Simulation summary

According to r2SCAN meta-GGA, Ti3BiN (Cmcm) has a volume-specific absorption cross-section σ<sub>abs</sub>/V of a small sphere in H₂O (400–700 nm) of 15 μm²/μm³ and a volume-specific absorption cross-section σ<sub>abs</sub>/V of a small sphere in H₂O (700–1350 nm) of 5.5 μm²/μm³.

At the r2SCAN meta-GGA level, Pd<sub>3</sub>S (I-4, no. 82) shows a formation energy from the elements of -0.17 eV per atom.

According to r2SCAN meta-GGA, a random mixed crystal of Cu<sub>2</sub>ZnSi<sub>0.125</sub>Ge<sub>0.875</sub>S<sub>4</sub> (Pmn2<sub>1</sub>, no. 31) has a mean first-shell distance R for Si–S pairs of 2.16 Å and a mean first-shell distance R for Ge–S pairs of 2.25 Å.

According to r2SCAN meta-GGA, FrRb2Br3 (P-3m1) has an a of 5.006 Å, a c-axis lattice parameter of 12.39 Å, a mass density of 3.915 g/cc, a mean nearest-neighbour distance of 3.518 Å and a Br–neighbour distance averaged over the 6 closest atoms of 3.554 Å.

According to r2SCAN meta-GGA, Sr<sub>3</sub>In<sub>5</sub> (Cmcm, no. 63) has a volume-specific absorption cross-section σ<sub>abs</sub>/V of a small sphere in H₂O (400–700 nm) of 14 μm²/μm³ and a volume-specific absorption cross-section σ<sub>abs</sub>/V of a small sphere in H₂O (700–1350 nm) of 4.1 μm²/μm³.

According to r2SCAN+D3(BJ), C16H6N4O4 (P21) (at 3 GPa) has a theoretical direct band gap of 1.472 eV.

According to r2SCAN+rVV10, Pb<sub>5</sub>MnS<sub>6</sub> (C2/m, no. 12) has a formation energy from the elements of -0.71 eV per atom.

At the r2SCAN+rVV10 level, a manganese atom occupying a cobalt lattice site (9-fold site) in Y<sub>6</sub>Co<sub>2</sub>Zn (Immm, no. 71) (1/8 substitution) (remark: doubtful: it includes the strain energy of another functional's geometry) shows an energy of substitution of 0.09 eV.